Compound & Symmetry & Functional & N(E_F) including spin-orbit coupling [per eV per atom] \\
\hline
YCuSn3 & Pbcm, orthorhombic & r2SCAN & 0.44 \\